Computed values

With r²SCAN, we obtain for the cesium telluride Cs2Te3 [Cmc21] a conventional cell volume of 934.8 Å³ and a number of atoms in the cell of 20.
With MEAM (force field), we obtain for the Ni-Cu compound NiCu5 [P-3m1] a conventional cell volume of 69.84 Å³ and a number of formula units Z of 1.